DFT results

Q: What does r2SCAN give for ThMoB4 (space group Cmmm, orthorhombic)?
A: The average Th Bader charge is 1.86 e, the average Mo Bader charge is 0.66 e and the average B Bader charge is -0.63 e.

Task: estimate the r2SCAN result for CrRh4CuAl2 (space group P4/mmm).
Answer: average Cr Bader charge 1.00 e, average Rh Bader charge -1.28 e, average Cu Bader charge 0.16 e and average Al Bader charge 1.98 e

Q: What does r2SCAN give for Mg2Ir3Al9 (space group Cmcm, orthorhombic)?
A: The average Mg Bader charge is 1.64 e, the average Ir Bader charge is -5.32 e and the average Al Bader charge is 1.41 e.

Q: What does r2SCAN give for HfNb8B12 (space group Immm)?
A: The average Hf Bader charge is 1.73 e, the average Nb Bader charge is 1.17 e and the average B Bader charge is -0.93 e.